| compound | Sommerfeld coefficient [mJ/(mol K²)], measured |
|---|---|
| ThNi5 (polycrystal) | 38.28 |
| La1.83Sr0.17CuO4 (K2NiF4 type, unirradiated, slightly oxygen-deficient (O4-y), from entropy balance of normal and superconducting states) | 5.6 |